First-principles data

monoclinic As₄HfNi₃PdTiZr in Pm was studied in r2SCAN+SOC (remark: The undoped crystal's own electrons and holes change the coefficient by 10 μV/K or more up to 10²⁰ per cm³ at 300 K, up to 10²¹ at 600 K and up to 10²¹ at 900 K, and the second set's often at heavier doping and lower temperature too. Those values, of which some even have their sign reversed, hang on the overlap, and on giving electrons and holes the same relaxation time. r2SCAN can close a real gap. HSE06 gives these bands no gap), where its undoped carriers of each sign (300 K) equals 1.8e+20 per cm³, its undoped carriers of each sign (600 K) equals 3.6e+20 per cm³ and its undoped carriers of each sign (900 K) equals 6.3e+20 per cm³.
Within r2SCAN+SOC, orthorhombic ordered Cd₀.₅Zn₀.₅Se in Pmn2₁ is found to have a undoped carriers of each sign (900 K) of 6.6e+15 per cm³.
Within r2SCAN+SOC, orthorhombic Ag₂SSe₂Sn in Cmc2₁ (remark: The undoped crystal's own electrons and holes change the coefficient by 10 μV/K or more up to 10¹⁸ per cm³ at 300 K, up to 10¹⁹ at 600 K and up to 10²⁰ at 900 K, and the second set's often at heavier doping and lower temperature too. Those values, of which some even have their sign reversed, hang on the gap, and on giving electrons and holes the same relaxation time. r2SCAN usually makes a gap too narrow. HSE06 gives these bands a gap of 0.80 eV) is found to have a undoped carriers of each sign (300 K) of 4.9e+16 per cm³, a undoped carriers of each sign (600 K) of 1.6e+18 per cm³ and a undoped carriers of each sign (900 K) of 7.3e+18 per cm³.
MgZnTe2 in R3m was studied in r2SCAN+SOC, where its undoped carriers of each sign (900 K) equals 7.8e+14 per cm³.
Within HSE06+SOC, Ba5Cd2Sb4O2 in C2/m is found to have a undoped carriers of each sign (300 K) of 9.7e+15 per cm³, a undoped carriers of each sign (600 K) of 1.2e+18 per cm³ and a undoped carriers of each sign (900 K) of 7.9e+18 per cm³.
Within HSE06+SOC, HgZnS2 in P-4m2 is found to have a undoped carriers of each sign (900 K) of 2.1e+15 per cm³.
Within HSE06+SOC, tetragonal Cu₂MgSnTe₄ in I4̄2m is found to have a undoped carriers of each sign (600 K) of 2.6e+16 per cm³ and a undoped carriers of each sign (900 K) of 6.2e+17 per cm³.
Within HSE06+SOC, pyrite-type NiAs2 in Pa-3 is found to have a undoped carriers of each sign (300 K) of 6.7e+20 per cm³, a undoped carriers of each sign (600 K) of 7.4e+20 per cm³ and a undoped carriers of each sign (900 K) of 8.5e+20 per cm³.
1T-HfSe2 in P-3m1 was studied in r2SCAN+SOC (remark: The undoped crystal's own electrons and holes change the coefficient by 10 μV/K or more up to 10¹⁸ per cm³ at 600 K and up to 10¹⁹ at 900 K, and the second set's often at heavier doping and lower temperature too. Those values hang on the gap, and on giving electrons and holes the same relaxation time. r2SCAN usually makes a gap too narrow. HSE06 gives these bands a gap of 0.96 eV), where its undoped carriers of each sign (600 K) equals 2.2e+17 per cm³ and its undoped carriers of each sign (900 K) equals 3.5e+18 per cm³.
tetragonal AsBaCdF in P4/nmm was studied in HSE06+SOC, where its undoped carriers of each sign (900 K) equals 3.6e+15 per cm³.
orthorhombic As₃Rb₂ in Fmmm was studied in r2SCAN+SOC (remark: The undoped crystal's own electrons and holes change the coefficient by 10 μV/K or more up to 10¹⁸ per cm³ at 600 K and up to 10¹⁹ at 900 K, and the second set's often at heavier doping and lower temperature too. Those values hang on the gap, and on giving electrons and holes the same relaxation time. r2SCAN usually makes a gap too narrow. HSE06 gives these bands a gap of 0.93 eV), where its undoped carriers of each sign (600 K) equals 1.6e+17 per cm³ and its undoped carriers of each sign (900 K) equals 3.2e+18 per cm³.
orthorhombic AsCeFO₄ in Pnma was studied in r2SCAN+SOC, where its undoped carriers of each sign (900 K) equals 6.9e+16 per cm³.
orthorhombic Ca₃Ga₅ in Cmcm was studied in r2SCAN+SOC (remark: The undoped crystal's own electrons and holes change the coefficient by 10 μV/K or more up to 10²¹ per cm³ at 300 K, up to 10²¹ at 600 K and up to 10²¹ at 900 K, and the second set's often at heavier doping and lower temperature too. Those values hang on the overlap, and on giving electrons and holes the same relaxation time. r2SCAN can close a real gap. HSE06 gives these bands no gap), where its undoped carriers of each sign (300 K) equals 3.2e+21 per cm³, its undoped carriers of each sign (600 K) equals 3.2e+21 per cm³ and its undoped carriers of each sign (900 K) equals 3.2e+21 per cm³.
Within HSE06+SOC, tetragonal Bi₂Hf₃Pt₄Sb₂ in I4̄2m is found to have a undoped carriers of each sign (600 K) of 4e+16 per cm³ and a undoped carriers of each sign (900 K) of 8.3e+17 per cm³.
orthorhombic Cu₂S₂SeSi in Imm2 was studied in r2SCAN+SOC (remark: The undoped crystal's own electrons and holes change the coefficient by 10 μV/K or more up to 10¹⁹ per cm³ at 600 K and up to 10²⁰ at 900 K, and the second set's often at heavier doping and lower temperature too. Those values, of which some even have their sign reversed, hang on the gap, and on giving electrons and holes the same relaxation time. r2SCAN usually makes a gap too narrow. HSE06 gives these bands a gap of 1.26 eV), where its undoped carriers of each sign (300 K) equals 2.4e+15 per cm³, its undoped carriers of each sign (600 K) equals 8.9e+17 per cm³ and its undoped carriers of each sign (900 K) equals 8.3e+18 per cm³.
Within r2SCAN+SOC, orthorhombic Bi₂Ca₂Mg in Cmc2₁ (remark: The undoped crystal's own electrons and holes change the coefficient by 10 μV/K or more up to 10¹⁸ per cm³ at 300 K, up to 10¹⁹ at 600 K and up to 10¹⁹ at 900 K, and the second set's often at heavier doping and lower temperature too. Those values, of which some even have their sign reversed, hang on the gap, and on giving electrons and holes the same relaxation time. r2SCAN usually makes a gap too narrow. HSE06 gives these bands a gap of 0.20 eV) is found to have a undoped carriers of each sign (300 K) of 2.4e+17 per cm³, a undoped carriers of each sign (600 K) of 3e+18 per cm³ and a undoped carriers of each sign (900 K) of 1e+19 per cm³.
tetragonal CaSbSr in I4/mmm was studied in HSE06+SOC, where its undoped carriers of each sign (300 K) equals 6.4e+14 per cm³, its undoped carriers of each sign (600 K) equals 6.6e+17 per cm³ and its undoped carriers of each sign (900 K) equals 8.9e+18 per cm³.
Within r2SCAN+SOC, orthorhombic copper germanium selenide in Imm2 (remark: The undoped crystal's own electrons and holes change the coefficient by 10 μV/K or more up to 10²¹ per cm³ at 300 K, up to 10²¹ at 600 K and up to 10²¹ at 900 K, and the second set's often at heavier doping and lower temperature too. Those values, of which some even have their sign reversed, hang on the overlap, and on giving electrons and holes the same relaxation time. r2SCAN can close a real gap) is found to have a undoped carriers of each sign (300 K) of 2.2e+20 per cm³, a undoped carriers of each sign (600 K) of 2.8e+20 per cm³ and a undoped carriers of each sign (900 K) of 3.7e+20 per cm³.
pyrite-type PtBi2 in Pa-3 was studied in HSE06+SOC, where its undoped carriers of each sign (300 K) equals 3.6e+20 per cm³, its undoped carriers of each sign (600 K) equals 4.2e+20 per cm³ and its undoped carriers of each sign (900 K) equals 5.3e+20 per cm³.
Within r2SCAN+SOC, orthorhombic HfPtSi in Pnma (remark: The undoped crystal's own electrons and holes change the coefficient by 10 μV/K or more up to 10²⁰ per cm³ at 300 K, up to 10²¹ at 600 K and up to 10²¹ at 900 K, and the second set's often at heavier doping and lower temperature too. Those values, of which some even have their sign reversed, hang on the overlap, and on giving electrons and holes the same relaxation time. HSE06 gives these bands no gap) is found to have a undoped carriers of each sign (300 K) of 1.1e+20 per cm³, a undoped carriers of each sign (600 K) of 1.9e+20 per cm³ and a undoped carriers of each sign (900 K) of 3.2e+20 per cm³.
Within HSE06+SOC, monoclinic AsNSr₂Zn in P2₁/m is found to have a undoped carriers of each sign (900 K) of 1.2e+16 per cm³.
Within HSE06+SOC, tetragonal AuCu₂S₄Sb in I4̄2m is found to have a undoped carriers of each sign (300 K) of 7.4e+15 per cm³, a undoped carriers of each sign (600 K) of 6.6e+17 per cm³ and a undoped carriers of each sign (900 K) of 5.1e+18 per cm³.
orthorhombic Ca₂Sb₂Zn in Cmc2₁ was studied in r2SCAN+SOC (remark: The undoped crystal's own electrons and holes change the coefficient by 10 μV/K or more up to 10¹⁸ per cm³ at 600 K and up to 10¹⁹ at 900 K, and the second set's often at heavier doping and lower temperature too. Those values, of which some even have their sign reversed, hang on the gap, and on giving electrons and holes the same relaxation time. r2SCAN usually makes a gap too narrow. HSE06 gives these bands a gap of 0.49 eV), where its undoped carriers of each sign (300 K) equals 1.2e+16 per cm³, its undoped carriers of each sign (600 K) equals 8.4e+17 per cm³ and its undoped carriers of each sign (900 K) equals 4.8e+18 per cm³.
Within r2SCAN+SOC, trigonal antimony telluride (Sb₂Te₃) in P3̄m1 (remark: The undoped crystal's own electrons and holes change the coefficient by 10 μV/K or more up to 10¹⁸ per cm³ at 300 K, up to 10¹⁹ at 600 K and up to 10²⁰ at 900 K, and the second set's often at heavier doping and lower temperature too. Those values hang on the gap, and on giving electrons and holes the same relaxation time. r2SCAN usually makes a gap too narrow. HSE06 gives these bands a gap of 0.16 eV) is found to have a undoped carriers of each sign (300 K) of 4.1e+17 per cm³, a undoped carriers of each sign (600 K) of 4.4e+18 per cm³ and a undoped carriers of each sign (900 K) of 1.8e+19 per cm³.
Within HSE06+SOC, wurtzite-stannite copper zinc germanium sulfide is found to have a undoped carriers of each sign (900 K) of 6.8e+14 per cm³.
In4Te3 in Pnnm was studied in r2SCAN+SOC (remark: The undoped crystal's own electrons and holes change the coefficient by 10 μV/K or more up to 10¹⁸ per cm³ at 600 K and up to 10¹⁹ at 900 K, and the second set's often at heavier doping and lower temperature too. Those values, of which some even have their sign reversed, hang on the gap, and on giving electrons and holes the same relaxation time. r2SCAN usually makes a gap too narrow. HSE06 gives these bands a gap of 0.44 eV), where its undoped carriers of each sign (300 K) equals 9.5e+15 per cm³, its undoped carriers of each sign (600 K) equals 6.6e+17 per cm³ and its undoped carriers of each sign (900 K) equals 5e+18 per cm³.
orthorhombic Ba₅P₄ in Cmce was studied in r2SCAN+SOC (remark: The undoped crystal's own electrons and holes change the coefficient by 10 μV/K or more up to 10¹⁸ per cm³ at 900 K, and the second set's often at heavier doping and lower temperature too. Those values hang on the gap, and on giving electrons and holes the same relaxation time. r2SCAN usually makes a gap too narrow. HSE06 gives these bands a gap of 1.52 eV), where its undoped carriers of each sign (600 K) equals 6.3e+15 per cm³ and its undoped carriers of each sign (900 K) equals 4.9e+17 per cm³.
Within HSE06+SOC, tetragonal ordered CuIn₀.₅Ga₀.₅Te₂ in I4̄ is found to have a undoped carriers of each sign (600 K) of 6.3e+14 per cm³ and a undoped carriers of each sign (900 K) of 4.5e+16 per cm³.
Within r2SCAN+SOC, GeAs2Te4 in R-3m (remark: The undoped crystal's own electrons and holes change the coefficient by 10 μV/K or more up to 10¹⁸ per cm³ at 300 K, up to 10¹⁹ at 600 K and up to 10²⁰ at 900 K, and the second set's often at heavier doping and lower temperature too. Those values, of which some even have their sign reversed, hang on the gap, and on giving electrons and holes the same relaxation time. r2SCAN usually makes a gap too narrow. HSE06 gives these bands a gap of 0.31 eV) is found to have a undoped carriers of each sign (300 K) of 7.2e+17 per cm³, a undoped carriers of each sign (600 K) of 1.1e+19 per cm³ and a undoped carriers of each sign (900 K) of 4.4e+19 per cm³.
Within HSE06+SOC, orthorhombic BaCuLaSSe₂ in Cmcm is found to have a undoped carriers of each sign (900 K) of 5.6e+14 per cm³.
Within HSE06+SOC, tetragonal Ba₄Bi₂O in I4mm is found to have a undoped carriers of each sign (300 K) of 2.7e+14 per cm³, a undoped carriers of each sign (600 K) of 1e+17 per cm³ and a undoped carriers of each sign (900 K) of 1.1e+18 per cm³.
CuScZrSe4 in Imma was studied in HSE06+SOC, where its undoped carriers of each sign (300 K) equals 1.3e+16 per cm³, its undoped carriers of each sign (600 K) equals 8.9e+17 per cm³ and its undoped carriers of each sign (900 K) equals 5.2e+18 per cm³.